Simulation summary

Al2Ca3Ge3O12 (space group Ia-3d); G0W0 with the Bethe-Salpeter equation (from r²SCAN); calculated Eg^opt (G0W0+BSE): 6.31 eV; lowest direct exciton energy (G0W0+BSE): 6.31 eV; calculated binding energy of the exciton associated with the optical gap: 0.51 eV; vs expt.: optical gap 6.0 eV (garnet, approximate, absorption edge near 210 nm, diffuse reflectance)